First-principles data

TaCo5 [Cmmm] / r2SCAN / EFG Vzz (Ta): -2.32 ×10²¹ V/m² / asymmetry parameter of the electric field gradient at Ta: 0.47 / Ta quadrupolar coupling magnitude: 178 MHz / frequency of the uppermost Ta NQR line: 37.2 MHz
MnMg₈ [#139] / r2SCAN / mass density: 2.13 g/cm³
TcRbCsO₄ [#11] / r2SCAN shifted to the HSE06 gap / refractive index at 43° from [001] at a wavelength of 589 nm: 1.72 / refractive index at 51° from [001] at a wavelength of 589 nm: 1.80 / RI at 589 nm (vibration direction 39° from a): 1.87
AuVNb [#2] / r2SCAN / single-crystal elastic constant C45: 24.5 GPa / single-crystal elastic constant C46: 2.1 GPa / single-crystal elastic constant C56: -0.8 GPa